Computed values

At the r²SCAN+U level, FeTiSiO5 in Cc, No. 9 (remark: not an altermagnet) shows a spin polarisation of a current along its best direction of 0.00 %, a largest altermagnetic splitting of 0.00 eV and a mean altermagnetic splitting of 0.000 eV.
At the r²SCAN+U level, RbNiCoF6 in Imma, No. 74 (remark: not an altermagnet) shows a spin polarisation of a current along its best direction of 0.00 %, a largest altermagnetic splitting of 0.00 eV and a mean altermagnetic splitting of 0.000 eV.
According to r²SCAN+U, Mn2VO6 in P4_2/mnm, No. 136 (remark: not an altermagnet) has a spin polarisation of a current along its best direction of 0.00 %, a largest altermagnetic splitting of 0.00 eV and a mean altermagnetic splitting of 0.000 eV.
According to r²SCAN+U, CuMnBO3 in P1, No. 1 (remark: not an altermagnet) has a spin polarisation of a current along its best direction of 0.00 %, a largest altermagnetic splitting of 0.00 eV and a mean altermagnetic splitting of 0.000 eV.